Calculated properties

| Crystal | Symmetry | Method | Electron polaron level depth (E_CBM − ε_pol) [eV] | EST (electron) [eV] | Self-trapping energy of a metal- or metalloid-centered electron polaron [eV] |
|---|---|---|---|---|---|
| YBiSc2(BO3)4 | R-3 | DFT (r2SCAN) | 2.45 | 0.91 | 0.91 |